Calculated properties

HISS gives VMo3Ru4 [P-6m2] (remark: another spin order may be lower) a net magnetic moment per formula unit of 2.44 μB. r2SCAN gives NaSbTe2 [Fdd2] a magnetic moment of 0.00 μB/formula unit. PBEsol+SOC gives Zr3TiVAg [I4/mmm] (remark: doubtful) a net magnetic moment of 0.41 μB/formula unit. r²SCAN+rVV10 predicts that Cs2KRuCl6 [Fm-3m] has a magnetic moment per formula unit of 1.0 μB.